CuC₃NH₄I (P1̄), free-standing 2D crystal, 1-layer slab by HSE06+D3 → cleavage energy 0.19 J/m²
WSTe (R3m), sheet, 2 layers by HSE06+D3 → cleavage energy 0.38 J/m²